First-principles data

r2SCAN+DMFT at 600 K with a fixed double counting predicts that iron aluminum nitride (Fe7AlN2) (Fm-3m, No. 225) (double counting: fixed, bands: r2scan, kelvin: 600) has a magnetic-ion share of the DMFT DOS at the gap edge where that share is smaller (0 if gapless or if a wide band sets the gap) of 0.00 % and a mean long-time local moment on iron in dynamical mean-field theory of 1.20 μ_B.

r2SCAN+DMFT at 600 K predicts that VO (Pmmn) (double counting: following, kelvin: 600) has a magnetic-ion share of the DMFT DOS at the gap edge where that share is smaller (0 if gapless or if a wide band sets the gap) of 92 %.

PBEsol+DMFT at 600 K with a fixed double counting predicts that Co3Ni intermetallic (Fm-3m, No. 225) (double counting: fixed, bands: pbesol, kelvin: 600) has a magnetic-ion share of the DMFT DOS at the gap edge where that share is smaller (0 if gapless or if a wide band sets the gap) of 0.00 % and a mean long-time local moment on cobalt in dynamical mean-field theory of 1.19 μ_B.

r2SCAN+DMFT at 600 K with a fixed double counting gives Co2NiCuBe3 intermetallic (I4mm, No. 107) (double counting: fixed, bands: r2scan, kelvin: 600) a magnetic-ion share of the DMFT DOS at the gap edge where that share is smaller (0 if gapless or if a wide band sets the gap) of 0.00 %.

r2SCAN+DMFT at 600 K with a fixed double counting predicts that scandium platinum aluminum silicide (Sc3PtAl3Si2) (P-62m, No. 189) has a magnetic-ion share of the DMFT DOS at the gap edge where that share is smaller (0 if gapless or if a wide band sets the gap) of 0.00 %.

PBEsol+DMFT at 600 K with a fixed double counting predicts that NaCaFe2Te4 (P2/m) (double counting: fixed, bands: pbesol, kelvin: 600) has a magnetic-ion share of the DMFT DOS at the gap edge where that share is smaller (0 if gapless or if a wide band sets the gap) of 0.00 % and a mean long-time local moment on iron in dynamical mean-field theory of 3.09 μ_B.

r2SCAN+DMFT at 600 K with a fixed double counting predicts that lithium iron nitride (LiFe4N4) (I4/m, No. 87) (double counting: fixed, bands: r2scan, kelvin: 600) has a magnetic-ion share of the DMFT DOS at the gap edge where that share is smaller (0 if gapless or if a wide band sets the gap) of 0.00 %.

r2SCAN+DMFT at 600 K with a fixed double counting predicts that D03 Fe3Al has a magnetic-ion share of the DMFT DOS at the gap edge where that share is smaller (0 if gapless or if a wide band sets the gap) of 0.00 % and a mean long-time local moment on iron in dynamical mean-field theory of 1.16 μ_B.

r2SCAN+DMFT at 600 K with a fixed double counting and no 4f levels on trivalent Ce predicts that cerium manganese copper arsenide (Ce2Mn3Cu9As7) (P-6, No. 174) has a magnetic-ion share of the DMFT DOS at the gap edge where that share is smaller (0 if gapless or if a wide band sets the gap) of 0.00 % and a mean long-time local moment on manganese in dynamical mean-field theory of 3.90 μ_B.

PBEsol+DMFT at 600 K with a fixed double counting gives HfMoFeCo3Al2 (Pmm2, No. 25) (double counting: fixed, bands: pbesol, kelvin: 600) a magnetic-ion share of the DMFT DOS at the gap edge where that share is smaller (0 if gapless or if a wide band sets the gap) of 0.00 %.

r2SCAN+DMFT at 600 K with a fixed double counting predicts that Hf6NiGa2 (P-62m) has a magnetic-ion share of the DMFT DOS at the gap edge where that share is smaller (0 if gapless or if a wide band sets the gap) of 0.00 %.

r2SCAN+DMFT at 600 K with a fixed double counting predicts that Mn2Ga5 (P4/mbm) has a magnetic-ion share of the DMFT DOS at the gap edge where that share is smaller (0 if gapless or if a wide band sets the gap) of 0.00 % and a mean long-time local moment on manganese in dynamical mean-field theory of 2.19 μ_B.

PBEsol+DMFT at 600 K gives Ca3MnN3 (Cmcm) (double counting: following, bands: pbesol, kelvin: 600) a magnetic-ion share of the DMFT DOS at the gap edge where that share is smaller (0 if gapless or if a wide band sets the gap) of 42 %.

PBEsol+DMFT at 600 K with a fixed double counting predicts that Zr2Co17 (R-3m) has a magnetic-ion share of the DMFT DOS at the gap edge where that share is smaller (0 if gapless or if a wide band sets the gap) of 0.00 % and a mean long-time local moment on cobalt in dynamical mean-field theory of 0.63 μ_B.

PBEsol+DMFT at 600 K with a fixed double counting gives CoRu3Ga4 (P4/mmm) a magnetic-ion share of the DMFT DOS at the gap edge where that share is smaller (0 if gapless or if a wide band sets the gap) of 0.00 %.

r2SCAN+DMFT at 600 K with U = 6.6 eV, J = 0.4 eV and a fixed double counting gives FeGaSn intermetallic (Fddd, No. 70) (u: 6.6, j: 0.4, double counting: fixed, bands: r2scan, kelvin: 600) a magnetic-ion share of the DMFT DOS at the gap edge where that share is smaller (0 if gapless or if a wide band sets the gap) of 0.00 %.